DFT results

[r2SCAN+rVV10] rhombohedral CdCN2 (11-20)/trigonal PtS2 (0001) junction: work of separation W_sep = 0.40 J m-2, shortest nearest-neighbor distance across the interface = 2.79 Å, interface dipole potential = -0.06 eV
[r2SCAN+rVV10] Hf (0001)/CrB-type NbB (111): work of separation W_sep = 4.63 J m-2, work of adhesion (limited to the metal's work of cohesion) = 4.33 J m-2, Young's contact angle = 0 degrees, interfacial separation = 1.90 Å
[r2SCAN+rVV10] Ru (0001)/Al2O3 (11−20) (corundum type) (remark: this method failed a lab check: a work of adhesion's change between two substrates): work of separation W_sep = 1.74 J m-2, work of adhesion (limited to the metal's work of cohesion) = 1.74 J m-2, Young's contact angle = 118 degrees
[r2SCAN+rVV10] cubic Ca (100)/tetragonal BaWO4 (001) junction (remark: this method failed a lab check: work of separation): work of separation W_sep = 1.24 J m-2
[r2SCAN+rVV10] cubic ThN (111)/rhombohedral InGaZnO4 (11-20) junction (remark: this method failed a lab check: work of separation): work of separation W_sep = 3.87 J m-2